{"formula": "monoclinic Cs2In2As2O", "sg": "C2/m, no. 12", "xc": "DFT-LDA", "unit cell volume (14 atoms) [Å³]": 392.9, "volume per atom [Å³]": 28.06}
{"formula": "orthorhombic magnesium iron oxide (MgFe3O5)", "sg": "Cmcm, no. 63", "xc": "r²SCAN+U", "unit cell volume [Å³]": 358.6, "number of atoms in the cell": 36}
{"formula": "zinc-blende ZnTe", "xc": "MACE-MPA-0+D3(BJ) (machine-learned potential)", "unit cell volume [Å³]": 229.0, "number of atoms in the cell": 8}
{"formula": "rhombohedral BaSrLaRuO6", "sg": "R3, no. 146", "xc": "hybrid DFT (HSE06)", "remark": "not the ground state", "unit cell volume (hexagonal axes) [Å³]": 453.3, "number of atoms in the cell": 30}
{"formula": "HgGa4P4Se", "sg": "R3m", "xc": "hybrid DFT (HSE06)", "unit cell volume (hexagonal axes, 30 atoms) [Å³]": 654.9, "volume per atom [Å³]": 21.83}
{"formula": "Ruddlesden-Popper Ba3Zr2S7", "sg": "I4/mmm, no. 139", "xc": "DFT (r2SCAN)", "unit cell volume [Å³]": 646.8, "number of formula units Z": 2}
{"formula": "Zr2RuSi2", "sg": "Immm", "xc": "DFT (r2SCAN)", "unit cell volume (Z = 2) [Å³]": 167.2}
{"formula": "trigonal barium calcium silver arsenide (BaCaAg2As2)", "sg": "P-3m1, no. 164", "xc": "PET-OMAD-S (machine-learned potential)", "unit cell volume [Å³]": 143.8, "number of formula units Z": 1}
{"formula": "orthorhombic gallium aluminum nitride (GaAl2N3)", "sg": "Imm2, no. 44", "xc": "DFT (r2SCAN)", "unit cell volume (12 atoms) [Å³]": 128.9}
{"formula": "tetragonal scandium titanium arsenide (ScTiAs)", "sg": "P4/nmm, no. 129", "xc": "r²SCAN+rVV10", "unit cell volume (Z = 2) [Å³]": 106.2}
{"formula": "orthorhombic intermetallic InSn2Bi", "sg": "Pmmn, no. 59", "xc": "r²SCAN+rVV10", "unit cell volume [Å³]": 225.1, "number of formula units Z": 2}
{"formula": "rhombohedral calcium copper phosphide (CaCu4P2)", "sg": "R-3m, no. 166", "xc": "MACE-MPA-0 (machine-learned potential)", "unit cell volume (hexagonal axes, Z = 3) [Å³]": 313.9}
{"formula": "tetragonal intermetallic Sc2Zn2Sn", "sg": "P4/mbm, no. 127", "xc": "DFT (PBEsol)", "unit cell volume [Å³]": 189.9, "number of atoms in the cell": 10}
{"formula": "cubic NiHg4As4P6", "sg": "F-43m, no. 216", "xc": "r²SCAN+rVV10", "unit cell volume [Å³]": 1270, "number of formula units Z": 4}
{"formula": "orthorhombic Cs2GeICl3", "sg": "Pnma, no. 62", "xc": "DFT (r2SCAN)", "unit cell volume [Å³]": 1094, "number of formula units Z": 4}
{"formula": "monoclinic intermetallic Cs3Ag2AuBi2", "sg": "C2/m, no. 12", "xc": "DFT (PBE)", "unit cell volume (16 atoms) [Å³]": 650.2, "volume per atom [Å³]": 40.64}
{"formula": "hexagonal Sc2NS", "sg": "P63/mmc, no. 194", "xc": "PET-MAD-S 1.6 (machine-learned potential)", "unit cell volume [Å³]": 113.8, "number of atoms in the cell": 8}
{"formula": "triclinic chromium tungsten osmium sulfide (Cr3W3Os2S8)", "sg": "P1, no. 1", "xc": "DFT (PBEsol)", "unit cell volume [Å³]": 232.0, "number of formula units Z": 1}
{"formula": "hexagonal intermetallic YZr", "sg": "P-6m2, no. 187", "xc": "DFT (r2SCAN)", "unit cell volume [Å³]": 55.08, "number of atoms in the cell": 2, "volume per atom [Å³]": 27.54}
{"formula": "Bi2Sn2S5", "sg": "P-3m1", "xc": "r²SCAN+rVV10", "unit cell volume (Z = 1) [Å³]": 227.9}
{"formula": "double perovskite NaBa2ReO6", "xc": "r²SCAN+rVV10", "unit cell volume [Å³]": 563.2, "number of formula units Z": 4, "volume per atom [Å³]": 14.08}
{"formula": "monoclinic intermetallic MgRu8Ga23", "sg": "C2/m, no. 12", "xc": "DFT (r2SCAN)", "unit cell volume [Å³]": 1126, "number of atoms in the cell": 64, "volume per atom [Å³]": 17.60}
{"formula": "Cs2Mn3ScF12", "sg": "R-3m", "xc": "r²SCAN+U", "unit cell volume (hexagonal axes, 54 atoms) [Å³]": 922.3}
{"formula": "C15 ZrZn2", "xc": "DFT-LDA", "unit cell volume (Z = 8) [Å³]": 374.4}